Simulation summary

At the PBEsol level, antifluorite Li2S in Fm-3m (at 5 GPa) shows a lowest optical phonon frequency at Γ (imaginary shown as negative) of 396.0 cm-1, a direction-averaged CLTE at 300 K of 14.31 10⁻⁶/K, a thermodynamic Grüneisen parameter γth at 300 K of 1.082, a heat capacity at constant pressure (300 K) of 60.24 J/(mol K) and a S_298.15 of 52.38 J/(mol K). In the lab, Li2S (Fm-3m) at ambient pressure shows a standard entropy of 61 J/(mol K) (298 K).
At the PBEsol level, cubic Laves phase MgCu2 shows a lowest optical phonon frequency at Γ (imaginary shown as negative) of 111.8 cm-1, a direction-averaged CLTE at 300 K of 15.30 10⁻⁶/K, a thermodynamic Grüneisen parameter γth at 300 K of 1.712, a heat capacity at constant pressure (300 K) of 72.48 J/(mol K) and a S_298.15 of 94.50 J/(mol K). As measured, it has a heat capacity of 73.47 J/(mol K) (291 to 373 K, mean over 18-100 C) and a standard entropy of 97.9 J/(mol K) (cubic, 298 K).
At the PBEsol level, SrIr2 in Fd-3m shows a lowest optical phonon frequency at Γ (imaginary shown as negative) of 32.70 cm-1, a direction-averaged CLTE at 300 K of 12.91 10⁻⁶/K, a thermodynamic Grüneisen parameter γth at 300 K of 2.898, a heat capacity at constant pressure (300 K) of 77.37 J/(mol K) and a S_298.15 of 130.98 J/(mol K).
According to PBEsol, KLiS in P4/nmm has a lowest optical phonon frequency at Γ (imaginary shown as negative) of 110.8 cm-1, a direction-averaged CLTE at 300 K of 26.80 10⁻⁶/K, a linear thermal expansivity normal to the c-axis at 300 K of 28.09 10⁻⁶/K, a linear thermal expansion coefficient parallel to the c axis at 300 K of 24.20 10⁻⁶/K, a thermodynamic Grüneisen parameter γth at 300 K of 1.372 and a heat capacity at constant pressure (300 K) of 69.93 J/(mol K).